First-principles data

crystal & symmetry & theory & result \\
\hline
CrTaO$_{4}$ & No. 12 & r2SCAN+U & nearest neighbours (Ta–O) 1.80 Å; nearest neighbours (Cr–O) 1.91 Å \\
apatite-type Ca$_{5}$V$_{3}$O$_{12}$Cl & - & r2SCAN meta-GGA & nearest neighbours (V–O) 1.69 Å; nearest neighbours (Ca–O) 2.33 Å; nearest neighbours (Ca–Cl) 3.07 Å \\
CsTlFeBr4 & P21/m & r2SCAN+U+rVV10 & nearest neighbours (Fe–Br) 2.43 Å; nearest neighbours (Tl–Br) 3.29 Å; nearest neighbours (Cs–Br) 3.51 Å \\
TlAgB$_{2}$Br$_{8}$ & No. 148 & r2SCAN+rVV10 & nearest neighbours (B–Br) 2.01 Å; nearest neighbours (Ag–Br) 2.87 Å; nearest neighbours (Tl–Br) 3.56 Å \\
Ca$_{3}$Cm$_{2}$Sb$_{3}$O$_{14}$ & No. 2 & r2SCAN meta-GGA & nearest neighbours (Sb–O) 1.95 Å; nearest neighbours (Cm–O) 2.14 Å; nearest neighbours (Ca–O) 2.26 Å \\
biphosphammite (NH$_{6}$PO$_{4}$) & - & r2SCAN meta-GGA & nearest neighbours (N–H) 1.03 Å; nearest neighbours (H–O) 1.20 Å; nearest neighbours (P–O) 1.54 Å \\
Mg$_{2}$ScCl$_{6}$ & No. 2 & r2SCAN+rVV10 & nearest neighbours (Mg–Cl) 2.48 Å; nearest neighbours (Sc–Cl) 2.55 Å \\
Ca$_{4}$Pt$_{3}$ & No. 166 & r2SCAN meta-GGA & nearest neighbours (Ca–Pt) 2.99 Å \\
Nb$_{2}$V$_{4}$Si$_{3}$C$_{3}$ & No. 15 & r2SCAN meta-GGA & nearest neighbours (V–C) 2.03 Å; nearest neighbours (Nb–C) 2.19 Å; nearest neighbours (V–Si) 2.55 Å \\
Rb$_{2}$AgCuCl$_{4}$ & No. 70 & r2SCAN+rVV10 & nearest neighbours (Cu–Cl) 2.39 Å; nearest neighbours (Ag–Cl) 2.54 Å; nearest neighbours (Rb–Cl) 3.21 Å \\
Rb$_{2}$Sr(SeO$_{4}$)$_{2}$ & No. 166 & r2SCAN meta-GGA & nearest neighbours (Se–O) 1.64 Å; nearest neighbours (Sr–O) 2.63 Å; nearest neighbours (Rb–O) 2.74 Å \\
Na$_{3}$Cr(CO$_{3}$)(PO$_{4}$) & No. 11 & r2SCAN+U & nearest neighbours (C–O) 1.28 Å; nearest neighbours (P–O) 1.52 Å; nearest neighbours (Cr–O) 2.04 Å; nearest neighbours (Na–O) 2.26 Å \\
Sc$_{5}$Ni & No. 12 & r2SCAN meta-GGA & nearest neighbours (Sc–Ni) 2.64 Å; nearest neighbours (Sc–Sc) 3.07 Å \\
SrCa$_{4}$InAl$_{5}$ & No. 187 & r2SCAN meta-GGA & nearest neighbours (Al–Al) 2.69 Å; nearest neighbours (Sr–Al) 3.16 Å; nearest neighbours (Sr–In) 3.25 Å; nearest neighbours (Ca–Al) 3.27 Å \\
Y$_{8}$SiTe$_{4}$Se$_{3}$ & No. 166 & r2SCAN+rVV10 & nearest neighbours (Y–Si) 2.78 Å; nearest neighbours (Y–Se) 2.85 Å; nearest neighbours (Y–Te) 3.10 Å \\
Li$_{5}$AtCl$_{4}$ & No. 156 & r2SCAN meta-GGA & nearest neighbours (Li–Cl) 2.35 Å; nearest neighbours (Li–At) 2.72 Å \\